First-principles data

La3MnAlS7 (space group P6_3)
functional: r²SCAN
vibrational free energy (50 K): 36 meV/atom
vibrational free energy (100 K): 33 meV/atom
vibrational free energy (200 K): 16 meV/atom
vibrational free energy (298 K): -12 meV/atom
vibrational free energy (600 K): -137 meV/atom
vibrational free energy (1000 K): -363 meV/atom

ordered InTa$_{0.5}$Nb$_{0.5}$O$_4$ (space group P2), +1.5% biaxial strain in the (010) plane
functional: r²SCAN
volume: 12.3 Å³/atom

FeRhCu2 (space group I-4m2)
functional: r²SCAN
magnetisation: 0.93 T
spin polarisation at Fermi level: -39 %

wolframite InTaO4 (space group P2/c), interstitial Ta
functional: r2SCAN with HSE06 band edges
remark: further charges may be stable
unpaired electrons (charge +5): 0.00
unpaired electrons (charge +3): 0.00
unpaired electrons (charge +2): 1
unpaired electrons (charge +1): 0.00
unpaired electrons (charge 0): 1

Na2CeMnS4 (space group Imma)
functional: HSE06
computed band gap: 1.37 eV

C$_6$H$_6$CdN$_4$O$_4$ (space group P$\bar{1}$)
functional: r2SCAN+rVV10
electrons per atom (filled shells, N 2p): 3.1
band centre from the valence band top (filled shells, N 2p): -4.77 eV
electrons per atom (filled shells, H 1s): 0.6
band centre from the valence band top (filled shells, H 1s): -6.60 eV

Cs2Ga2Sb2O7 (space group P-3m1)
functional: r²SCAN
energy above hull: 0.0 meV/atom
cohesive energy: 4.31 eV/atom
density: 4.74 g/cm³
formation energy with spin-orbit coupling: -1.842 eV/atom

Ac2AuAs2O (space group C2/m)
functional: r²SCAN
formation energy: -1.90 eV/atom

CoPd$_3$In$_2$Se$_6$ (space group P$\bar{3}$m1)
functional: r²SCAN
permittivity at 633 nm (ε1): 1.5
permittivity at 633 nm (ε2): 21

Ba$_3$SrRhO$_6$ (space group R$\bar{3}$c)
functional: r²SCAN
quadrupole coupling size (O): 6.20 MHz
highest NQR line (O): 1.86 MHz

C18H28N4O8 (space group P-1)
functional: r2SCAN+rVV10
elastic constant (C45): -13.1 GPa
elastic constant (C46): -4.3 GPa
elastic constant (C56): 2.8 GPa

MgNiO$_2$ (space group P4/mmm)
functional: r2SCAN+U
electron density of states mass: 1.3 m_e
effective density of conduction states at 300 K: 3.5e+19 per cm³
distance to the next conduction band of its spin: 0.70 eV
hole mass: 1.4 m_e
hole density of states mass: 4.3 m_e
effective density of valence states at 300 K: 2.3e+20 per cm³